HSEsol predicts that Al$_2$Ga$_3$Ti$_3$ (Pmmm) has a cell volume V of 121.6 Å³, a number of atoms in the cell of 8 and a volume per atom of 15.20 Å³.
r²SCAN+U+rVV10 gives FeScW2O6F6 (R3) a cell volume V (hexagonal axes) of 634.6 Å³ and a number of formula units Z of 3.